| Crystal | Symmetry | System | Theory | Result |
|---|---|---|---|---|
| BaNiGe | - | (001) film, roughly 8 angstroms thick, using the ordered phase's crystallographic axes, outermost germanium atoms replaced by silicon | WC | calculated electronic band gap 0.00 eV |
| monoclinic Bi<sub>4</sub>Mn<sub>3</sub>ScO<sub>12</sub> | C2, monoclinic | - | r2SCAN+U | bulk modulus 99 GPa |
| antiperovskite Yb3SnO | Pm-3m | (110) surface, ending in half a plane of Yb over YbSnO | r2SCAN | work function 3.20 eV |
| orthorhombic Ag<sub>2</sub>InTe<sub>3</sub> | Imm2, orthorhombic | - | r2SCAN | total magnetic moment per atom 0.00 μB/atom |
| monoclinic La<sub>3</sub>In<sub>4</sub>Al<sub>2</sub> | C2/m, monoclinic | - | r2SCAN | ρλ along the worst axis 33.6 ×10⁻¹⁶ Ω m² |
| trigonal RbKSeS | P3m1, trigonal | - | r2SCAN+rVV10 shifted to the HSE06 gap | n(E ⊥ c) at 589 nm 1.79; refractive index n<sub>c</sub> at 589 nm 2.14 |
| triclinic CuInMo<sub>2</sub>O<sub>8</sub> | P-1, triclinic | - | r2SCAN | high-frequency dielectric constant ε<sub>∞</sub> (r2SCAN) 3.54 |
| orthorhombic La<sub>3</sub>AlO | Cmcm, orthorhombic | - | r2SCAN+rVV10 | number of electrons in occupied 5d states per La atom 2.0; mean energy of the filled lanthanum 5d states measured from the Fermi level -1.65 eV; number of electrons in occupied 4f states per La atom 0.1; mean energy of the filled lanthanum 4f states measured from the Fermi level -1.84 eV; number of electrons in occupied 3p states per Al atom 2.1; mean energy of the filled aluminum 3p states measured from the Fermi level -1.22 eV |